Computed values

Within r2SCAN+SOC, In$_7$AlP$_8$ (space group F$\bar{4}$3m) is found to have a S$_{undoped}$(900 K) of -419 uV/K. Within PET-OMAD-S (machine-learned potential), Cu$_2$CdSnSe$_4$ (space group Aem2) is found to have an isotropic aggregate V$_S$ of 1.679 km s⁻¹ and a θ$_D$^el of 194.9 K. Within DFT-r2SCAN, Cs$_2$NaCdF$_6$ (space group Fm$\bar{3}$m) is found to have an E$_f$ of -2.57 eV per atom. Ba3Pd2As3 (space group Cmcm) was studied in r2SCAN+rVV10, where its real part ε$_1$ of the complex permittivity for 633 nm light equals 7.4 and its Im(ε) at 633 nm equals 11. Within mBJ, SrC2 (space group P42/mnm) is found to have a calculated E$_g$^dir of 3.405 eV. LaTa(PO$_4$)$_2$(SO$_4$) (space group Cc) was studied in DFT-HSE06, where its calculated E$_{gap}$ equals 4.79 eV. KUH$_2$Br$_8$ (space group P$\bar{1}$) was studied in DFT-HSE06, where its calculated minimum direct band gap equals 2.95 eV. Within DFT-r2SCAN, MnAgZn2 (space group P4/mmm) is found to have a maximum spin moment within an atomic sphere of 3.84 μB. Ag2AlBSe4 (space group I-4) was studied in DFT-r2SCAN, where its elastic constant C$_{11}$ equals 94.1 GPa, its elastic constant C$_{12}$ equals 57.2 GPa, its elastic constant C$_{13}$ equals 57.9 GPa, its elastic constant C$_{33}$ equals 78.5 GPa, its elastic constant C$_{44}$ equals 15.8 GPa and its elastic constant C$_{66}$ equals 30.4 GPa. A random alloy of Ag1.75Cu0.25CdSiS4 (space group Pmn21) was studied in DFT-HSE06, where its calculated band gap including spin-orbit coupling equals 2.20 eV and its calculated bowing constant of the band gap equals 0.12 eV. Ba$_6$AuSe$_2$I$_3$ (space group C2/m) was studied in r2SCAN+rVV10, where its volume per atom equals 40.0 Å3/atom. Within DFT-r2SCAN, substitutional B on the C site neighboring substitutional N on the C site in 3C-SiC is found to have a transition level ε(+/0) measured from the VBM of 0.06 eV. SrCu$_2$Sb$_2$ (space group C2/m) was studied in DFT-r2SCAN, where its resistivity × MFP, worst axis equals 123 ×10⁻¹⁶ Ω m². CaSn$_4$Se$_5$ (space group Immm) was studied in r2SCAN+SOC, where its magnitude of the valence-band spin splitting equals 0.00 meV, its valence-band spin-splitting constant equals 0.00 eV Å, its SOC-induced conduction-band spin splitting equals 0.00 meV and its conduction-band spin-splitting coefficient α equals 0.00 eV Å. amorphous Sb30P8Te62 was studied in r2SCAN+rVV10 (remark: a learned potential made the glass), where its mass density ρ$_m$ equals 5.71 g/cc. K$_2$Ag$_2$MgCl$_6$ (space group R$\bar{3}$m) was studied in r2SCAN+SOC, where its magnitude of the valence-band spin splitting equals 0.00 meV, its valence-band spin-splitting constant equals 0.00 eV Å, its SOC-induced conduction-band spin splitting equals 0.00 meV and its conduction-band spin-splitting coefficient α equals 0.00 eV Å.